First-principles data

| compound | space group | case | functional | result |
|---|---|---|---|---|
| GeZrO3 | R3m | - | PBEsol | elastic constant C33 108.2 GPa; elastic constant C44 35.56 GPa; Poisson's ratio (Hill average) 0.343; longitudinal speed of sound in a polycrystal 5.856 km/s; transverse speed of sound in a polycrystal 2.863 km/s; elastic Debye temperature 395.5 K |
| tetragonal Na2HgSnSe4 | I-42m | - | LDA | mean electron mass 0.17 m_e |
| hexagonal Ni3In2Ge | P6/mmm | -0.8% biaxial strain in the (11-20) plane | HSE06 | volume 15.9 Å³/atom |
| CaNiIr2Ga4 | R-3m | - | r2SCAN | volume 16.6 Å³/atom |